Task: estimate the MS1 result for OsGe [P213].
Answer: cell volume V (Z = 4) 114.8 Å³